Simulation summary

monoclinic Co2Pt (space group No. 12) by DFT (r2SCAN) → electronic density of states at the Fermi level N(EF) 0.77 per eV per atom
hexagonal Y6AlTe2 (space group No. 189) by r2SCAN+rVV10 → electronic density of states at the Fermi level N(EF) 0.73 per eV per atom
tetragonal TiFeAl5 (space group No. 123) by DFT (r2SCAN) → electronic density of states at the Fermi level N(EF) 0.42 per eV per atom
tetragonal Sr2PtGa3Al4 (space group No. 115) by DFT (r2SCAN) → electronic density of states at the Fermi level N(EF) 0.30 per eV per atom
tetragonal YZn12 (space group No. 139) by DFT (r2SCAN) → electronic density of states at the Fermi level N(EF) 0.18 per eV per atom
orthorhombic Ti5Nb5P6 (space group No. 38) by DFT (r2SCAN) → electronic density of states at the Fermi level N(EF) 0.59 per eV per atom
orthorhombic NbNiB (space group No. 63) by DFT (r2SCAN) → electronic density of states at the Fermi level N(EF) 0.41 per eV per atom
rhombohedral FeCo6 (space group No. 166) by DFT (r2SCAN) → electronic density of states at the Fermi level N(EF) 0.90 per eV per atom
monoclinic Ba2Al3Si2 (space group No. 12) by DFT (r2SCAN) → electronic density of states at the Fermi level N(EF) 0.35 per eV per atom
rhombohedral Na3Tl3IrO8 (space group No. 166) by DFT (r2SCAN) → electronic density of states at the Fermi level N(EF) 0.25 per eV per atom
trigonal Zr2PdCu3Al2 (space group No. 156) by DFT (r2SCAN) → electronic density of states at the Fermi level N(EF) 0.32 per eV per atom
orthorhombic Ru3PdAl4 (space group No. 47) by DFT (r2SCAN) → electronic density of states at the Fermi level N(EF) 0.44 per eV per atom
Y3InSe2 (space group Immm) by r2SCAN+rVV10 → electronic density of states at the Fermi level N(EF) 0.20 per eV per atom
orthorhombic CaMgRh (space group No. 62) by DFT (r2SCAN) → electronic density of states at the Fermi level N(EF) 0.37 per eV per atom
orthorhombic Ca8In2Si (space group No. 71) by DFT (r2SCAN) → electronic density of states at the Fermi level N(EF) 0.31 per eV per atom
monoclinic Ta5Nb5Ir2 (space group No. 12) by DFT (r2SCAN) → electronic density of states at the Fermi level N(EF) 0.50 per eV per atom
CuMg7O8 (space group P4/mmm) by DFT (r2SCAN) → electronic density of states at the Fermi level N(EF) 0.067 per eV per atom
trigonal V2Mo6Cr (space group No. 164) by DFT (r2SCAN) → electronic density of states at the Fermi level N(EF) 0.53 per eV per atom
orthorhombic Zr4Rh3Cu (space group No. 47) by DFT (r2SCAN) → electronic density of states at the Fermi level N(EF) 0.74 per eV per atom
tetragonal CoPdCu (space group No. 129) by DFT (r2SCAN) → electronic density of states at the Fermi level N(EF) 0.68 per eV per atom
trigonal BaSrAg2Bi2 (space group No. 164) by r2SCAN+rVV10 → electronic density of states at the Fermi level N(EF) 0.006 per eV per atom
orthorhombic Ag5Au2In (space group No. 55) by DFT (r2SCAN) → electronic density of states at the Fermi level N(EF) 0.25 per eV per atom
orthorhombic Sr3Mg4Ga4 (space group No. 71) by DFT (r2SCAN) → electronic density of states at the Fermi level N(EF) 0.61 per eV per atom
monoclinic Pd4Au3Ga2 (space group No. 12) by DFT (r2SCAN) → electronic density of states at the Fermi level N(EF) 0.28 per eV per atom
tetragonal Ba2Sc2Sn2O (space group No. 139) by DFT (r2SCAN) → electronic density of states at the Fermi level N(EF) 0.008 per eV per atom
tetragonal MgVCo2 (space group No. 123) by DFT (r2SCAN) → electronic density of states at the Fermi level N(EF) 0.39 per eV per atom
monoclinic Ni3TeO8 (space group No. 3) by r2SCAN+U → electronic density of states at the Fermi level N(EF) 0.030 per eV per atom
tetragonal UNiAs2 (space group No. 129) by DFT (r2SCAN) → electronic density of states at the Fermi level N(EF) 0.58 per eV per atom
orthorhombic Cu2NiS3 (space group No. 44) by DFT (r2SCAN) → electronic density of states at the Fermi level N(EF) 0.69 per eV per atom
Ba2AgZn2 (space group C2/m) by DFT (r2SCAN) → electronic density of states at the Fermi level N(EF) 0.80 per eV per atom
Y2Ru3Si5 (space group Ibam) by DFT (r2SCAN) → electronic density of states at the Fermi level N(EF) 0.16 per eV per atom
triclinic C24H24F6PS16 (space group No. 2) by r2SCAN+rVV10 → electronic density of states at the Fermi level N(EF) 0.056 per eV per atom